DFT-PBEsol gives Fr2AgBiBr5Cl in No. 107 (remark: doubtful) a harmonic average of the effective mass of holes over crystal directions of 0.355 m0.
r2SCAN+rVV10 predicts that Rb8As2Te in No. 71 has a calculated energy gap of 0.61 eV.
r2SCAN+rVV10 predicts that cubic C(100)/TiO2(112) [I41/amd] has a shortest interfacial contact distance of 1.24 Å.
r2SCAN+rVV10 predicts that Sr2Sn2Bi in No. 65 has a Sn–Sn nearest-neighbor distance of 2.84 Å, a distance between the nearest tin and bismuth atoms of 3.12 Å and a distance between the nearest strontium and tin atoms of 3.44 Å.